Simulation summary

hexagonal VZrHfN₃ (space group P6₃mc) by HSE06 (remark: doubtful: it includes the strain energy of another functional's geometry) → heat of formation -1.42 eV per atom
monoclinic Te₂O₂SeS (space group Pm), (001) in-plane biaxial strain of -2% by HSE06+D3 → theoretical smallest direct gap 2.680 eV, 50th-percentile optical transition energy 5.316 eV
hexagonal Sc₃As₂Se (space group P6₃/mmc), ε_[0001] = -3%, uniaxial by r2SCAN → a-axis lattice constant 3.900 angstrom, unit-cell parameter c 18.57 angstrom, volumetric mass density 4.936 g/cm3, average nearest-neighbour interatomic distance 2.695 angstrom, min. Se–1NN distance 2.823 angstrom, maximum first-shell Se–neighbour separation r_max 2.823 angstrom
Pd3Co2 (space group Cmmm), spins parallel by r2SCAN → density of states within about 0.4 eV of the Fermi energy 0.780 states/eV per atom, degree of spin polarisation around EF -64.73 %, largest atomic spin magnetic moment 2.199 Bohr magnetons
rhombohedral Ir₂Se₃ (iridium(III) selenide) (space group R3̄c), p-type transport by HSE06 with spin–orbit coupling → S at carrier concentration 1e+18 cm⁻³ and T = 900 K 596 uV/K, S at carrier concentration 1e+19 cm⁻³ and T = 900 K 460 uV/K, S at carrier concentration 1e+20 cm⁻³ and T = 900 K 284 uV/K, S at carrier concentration 1e+21 cm⁻³ and T = 900 K 140 uV/K
monoclinic MoZnF₆ (space group C2/m) by r2SCAN+U → Mo local moment 1.10 Bohr magnetons
monoclinic SbO₂F (space group Cc), V_O center, 4a site (0.07, 0.08, 0.75), in equilibrium with the host's decomposition products by r2SCAN with HSE06 band edges (remark: further charges may be stable) → energy of formation for net charge +2 with the electron chemical potential at the VBM -1.75 eV, energy of formation for net charge +1 with the electron chemical potential at the VBM 0.58 eV, energy of formation for net charge 0 with the electron chemical potential at the VBM 2.43 eV, energy of formation for net charge -1 with the electron chemical potential at the VBM 5.85 eV, energy of formation for net charge -2 with the electron chemical potential at the VBM 9.57 eV
orthorhombic AlLa₃O₆ (space group Cmc2₁) by r2SCAN → specific heat at constant volume at 298 K 0.371 J/(g K)
orthorhombic InCuLa₂Se₄ (space group Cmcm) by r2SCAN+rVV10 → avg. Bader vol. (La) 21.8 Å^3, avg. Bader vol. (Cu) 15.3 Å^3, avg. Bader vol. (In) 29.9 Å^3, avg. Bader vol. (Se) 34.0 Å^3
Y2Ni3AgSi4 (space group P-4m2) by r2SCAN → interband ε2 at 0.5 eV 34, interband ε2 at 0.75 eV 28, interband ε2 at 1 eV 24, interband ε2 at 1.25 eV 23, interband ε2 at 1.5 eV 17, interband ε2 at 2 eV 12
SC16 GaAs (space group Pa-3), +2.4% biaxial strain in the (001) plane by PET-OMat-S (machine-learned potential) → energy difference ΔE with respect to the unstrained lattice 9.138 meV/atom, mean biaxial stress (tension positive) 2.718 GPa
cubic Cu₂P (space group Fm3̄m) by r2SCAN → real part of the dielectric constant at a wavelength of 633 nm -4.5, imaginary dielectric function ε2(633 nm) 0.86
B35 SnCo by r2SCAN → volumetric mass density 8.61 g/cm3, ΔE vs. competing phases 56 meV/atom, cohesion energy 3.90 eV per atom, density of states at the Fermi energy 0.49 per eV per atom
K2La2Ti3O10 (space group I4/mmm) by r2SCAN → theoretical E_gap 2.51 eV; vs expt.: band gap 3.4 eV
orthorhombic Cd₃Ti₅ (space group Cmmm), in the Ti₅In₃ lattice by PBEsol → average nearest-neighbour interatomic distance 2.891 angstrom, mean Cd-site bond distance (CN = 12) 2.951 angstrom
tetragonal Ni₉TiGe₂ (space group P4/mmm) by r2SCAN → mean Bader effective charge QB of Ti 1.46 e, mean Bader effective charge QB of Ni -0.21 e, mean Bader effective charge QB of Ge 0.21 e
orthorhombic ordered CdTe₀.₂₅Se₀.₇₅ (space group Pmm2), V_Se center, 2g site at (0, 0.26, 0.78) by HSE06 (remark: further charges may be stable) → (2+/0) defect level above the top of the valence band 1.01 eV, (2+/0) defect level below the bottom of the conduction band 0.27 eV
tetragonal IrMnCaGe₂ (space group I4̄m2), (100) face, 8.0 Å thick film by HISS → density of states within about 0.2 eV of the Fermi energy 0.341 states/eV per atom, degree of spin polarisation around EF 29.50 %, largest atomic spin magnetic moment 4.170 Bohr magnetons
Ta4CN3 (space group P-6m2), O substituting for N (site 1 of 2), 1 in 12 by revTPSS (remark: doubtful: it includes the strain energy of another functional's geometry) → substitutional energy -1.45 eV
rhombohedral MgCN₂ (magnesium cyanamide) (space group R3̄m), Cu_Mg center, under the most favorable growth conditions for the defect by r2SCAN with HSE06 band edges → energy of formation for net charge +1 with the electron chemical potential at the VBM 2.87 eV, energy of formation for net charge 0 with the electron chemical potential at the VBM 3.59 eV, energy of formation for net charge -1 with the electron chemical potential at the VBM 5.87 eV, energy of formation for net charge -3 with the electron chemical potential at the VBM 15.06 eV
trigonal In₅Si₂ (space group P3̄m1) by r2SCAN → heat of formation 0.01 eV per atom
tetragonal NpCs₂Br₂Cl₄ (space group I4/mmm) by r2SCAN+U → energy above the convex hull 4 meV/atom, volumetric mass density 4.14 g/cm3
monoclinic AlScMgCa₂SiO₈ (space group P2₁/m) by r2SCAN → magnetic moment 0.00 μB/atom
orthorhombic InZr₂Hf₃ (space group Cmmm) by r2SCAN → Hf–In nearest-neighbor distance 3.13 angstrom, Hf–Zr nearest-neighbor distance 3.13 angstrom